Simulation summary

1. Na3WO4Cl [P4/nmm]: vdW-DF2 cell volume V (18 atoms) 310.3 Å³
2. CdYAsSe [R3m]: HISS+SOC conventional cell volume (hexagonal axes, 12 atoms) 376.4 Å³
3. Na3GdCl6 [R3]: r2SCAN+rVV10 cell volume (hexagonal axes) 770.7 Å³, number of formula units Z 3, volume per atom 25.69 Å³
4. K₅Mo₄O₁₄F [C2/c]: r²SCAN volume of the conventional unit cell (96 atoms) 1594 Å³
5. α-ThSi2-type LaSi₂: GGA-PBEsol unit cell volume 251.8 Å³, number of formula units Z 4
6. Pt₃IrSi₂ [Cm]: vdW-DF-cx unit cell volume 183.2 Å³, number of formula units Z 2
7. YIn₂Ga₉N₁₂ [P1]: GFN1-xTB (tight binding) unit cell volume (Z = 1) 321.3 Å³, volume per atom 13.39 Å³
8. Ga₄As₂BiP [I4̄]: GGA-PBEsol unit cell volume 382.9 Å³, number of atoms in the cell 16
9. Sc2Ga4O9 [P63/mcm]: r²SCAN cell volume V (Z = 2) 321.6 Å³
10. L12 Fe₃Au: revPBE unit cell volume 55.01 Å³, number of atoms in the cell 4
11. Ga4AlAs5 [I-4]: r²SCAN unit cell volume (20 atoms) 455.6 Å³
12. hexagonal CuSe: RPBE unit cell volume 256.4 Å³, number of atoms in the cell 12, volume per atom 21.37 Å³
13. GaAlSb2 [P3m1]: SevenNet-0 (machine-learned potential) volume of the conventional unit cell 120.8 Å³, number of formula units Z 1, volume per atom 30.21 Å³
14. wurtzite GaAs [P6₃mc]: GGA-PBEsol unit cell volume 92.06 Å³, number of atoms in the cell 4
15. B2 CoHf [Pm3̄m]: optPBE-vdW (remark: not the ground state) unit cell volume (2 atoms) 31.34 Å³
16. Nb7Ge [P4/nmm]: r²SCAN unit cell volume (16 atoms) 282.4 Å³
17. TiWO₅ [Cmcm]: r2SCAN+U unit-cell volume (28 atoms) 474.3 Å³, volume per atom 16.94 Å³
18. Ru₂CuPtO₈ [Immm]: HSE unit-cell volume 244.9 Å³, number of formula units Z 2
19. NbW [Pm3̄m]: GGA-PBE conventional cell volume 33.95 Å³, number of atoms in the cell 2, volume per atom 16.97 Å³
20. BaAu₃Si [R3m]: PET-MAD-S 1.6 (machine-learned potential) unit-cell volume (hexagonal axes, Z = 3) 351.9 Å³, volume per atom 23.46 Å³
21. Hf₄Ru₇Si₆ [Im3̄m]: r²SCAN unit-cell volume 510.3 Å³, number of formula units Z 2
22. ordered Mg₀.₂₅Hg₀.₇₅Te [Cm]: GGA-PBEsol unit-cell volume 550.9 Å³, number of atoms in the cell 16
23. Hf₃SnTe₄ [I4mm]: r2SCAN+rVV10 volume of the unit cell 422.5 Å³, number of atoms in the cell 16
24. Cr3N2 [I4/mmm]: r2SCAN+rVV10 unit cell volume (Z = 2) 98.60 Å³
25. Pd5Sb [Cmmm]: r²SCAN unit cell volume 188.9 Å³, number of atoms in the cell 12
26. Hf₂IrB₂ [P4/mbm]: r²SCAN volume of the unit cell 128.4 Å³, number of atoms in the cell 10
27. AgCuS [Pnma]: r²SCAN unit-cell volume 213.3 Å³, number of atoms in the cell 12
28. C14 Laves phase ZrRu₂: GGA-PBE volume of the conventional unit cell 199.0 Å³, number of atoms in the cell 12
29. ordered LuSc₃Sb₀.₅As₃.₅ [Imm2]: GGA-PBEsol cell volume V (32 atoms) 673.7 Å³
30. Zr₃In₂S₆ [C2/m]: r²SCAN unit-cell volume 524.9 Å³, number of atoms in the cell 22
31. InGaAlAs₃ [Imm2]: MACE-MPA-0 (machine-learned potential) unit cell volume 305.7 Å³, number of formula units Z 2
32. CsGaGeSeS₃ [P1]: GGA-PBEsol unit cell volume (7 atoms) 203.0 Å³